Computed values

TiTaC2 (P4/mmm, no. 123) by r2SCAN meta-GGA => electron-phonon coupling strength 0.52, share of the total EPC constant due to the three lowest-frequency phonon branches 39 %, superconducting transition temperature 2.8 K, Tc (anisotropic) 3.3 K, superconducting transition temperature from the McMillan formula 3.4 K, critical temperature Tc estimated with the Allen–Dynes equation 3.5 K
Sr2AgAl3 (Cm, no. 8) by r2SCAN meta-GGA => electron-phonon coupling strength 0.53, share of the total EPC constant due to the three lowest-frequency phonon branches 28 %, superconducting transition temperature 1.4 K, Tc (anisotropic) 1.6 K, superconducting transition temperature from the McMillan formula 1.6 K, critical temperature Tc estimated with the Allen–Dynes equation 1.6 K
TmNi4P2 (P4_2/mnm, no. 136) by r2SCAN meta-GGA => electron-phonon coupling strength 0.31, share of the total EPC constant due to the three lowest-frequency phonon branches 8 %, critical temperature for superconductivity with the 4f electrons treated as nonmagnetic 0.00 K, Tc (anisotropic gap, no 4f moments) 0.00 K, phonon-enhanced Sommerfeld coefficient 14 mJ/(K² mol of formula units), DOS at EF summed over both spin channels 0.66 per eV per atom
FeNi7 (Fm-3m, no. 225) by DFT (PBEsol) => minority-spin electron-phonon coupling constant λ 0.30, electron–phonon transport coupling constant λtr for minority-spin carriers 0.32
SrAuIn3 (I4mm, no. 107) by PBEsol+SOC => electron-phonon coupling strength 0.43, share of the total EPC constant due to the three lowest-frequency phonon branches 40 %, superconducting transition temperature 0.25 K, Tc (anisotropic) 0.25 K, superconducting transition temperature from the McMillan formula 0.30 K, critical temperature Tc estimated with the Allen–Dynes equation 0.30 K
B2 HfRu (Pm-3m, no. 221) by r2SCAN meta-GGA => electron-phonon coupling strength 0.11, share of the total EPC constant due to the three lowest-frequency phonon branches 39 %, superconducting transition temperature 0.00 K, Tc (anisotropic) 0.00 K, phonon-enhanced Sommerfeld coefficient 0.89 mJ/(K² mol of formula units), DOS at EF summed over both spin channels 0.17 per eV per atom
LuB2C2 (P4/mbm) by r2SCAN meta-GGA => electron-phonon coupling strength 0.57, share of the total EPC constant due to the three lowest-frequency phonon branches 11 %, superconducting transition temperature 4.3 K, Tc (anisotropic) 4.3 K, superconducting transition temperature from the McMillan formula 5.1 K, critical temperature Tc estimated with the Allen–Dynes equation 5.3 K; vs measured: LuB2C2 (phase not stated): superconducting temperature 2.4 K
ScHfB4 (P6/mmm, no. 191) by PBEsol+SOC => electron-phonon coupling strength 0.24, share of the total EPC constant due to the three lowest-frequency phonon branches 18 %, superconducting transition temperature 0.00 K, Tc (anisotropic) 0.00 K, phonon-enhanced Sommerfeld coefficient 4.0 mJ/(K² mol of formula units), DOS at EF summed over both spin channels 0.22 per eV per atom
Zr5Ge3 (P63/mcm) by r2SCAN meta-GGA => electron-phonon coupling strength 0.27, share of the total EPC constant due to the three lowest-frequency phonon branches 7 %, superconducting transition temperature 0.00 K, Tc (anisotropic) 0.00 K, phonon-enhanced Sommerfeld coefficient 9.4 mJ/(K² mol of formula units), DOS at EF summed over both spin channels 0.39 per eV per atom
Y3RhAu2In3 (P-62m, no. 189) by PBEsol+SOC => electron-phonon coupling strength 0.48, share of the total EPC constant due to the three lowest-frequency phonon branches 42 %, superconducting transition temperature 0.46 K, Tc (anisotropic) 0.84 K, superconducting transition temperature from the McMillan formula 0.57 K, critical temperature Tc estimated with the Allen–Dynes equation 0.58 K
SrHg2In2 (I4/mmm) by PBEsol+SOC => electron-phonon coupling strength 0.49, share of the total EPC constant due to the three lowest-frequency phonon branches 41 %, superconducting transition temperature 0.41 K, Tc (anisotropic) 0.41 K, superconducting transition temperature from the McMillan formula 0.49 K, critical temperature Tc estimated with the Allen–Dynes equation 0.50 K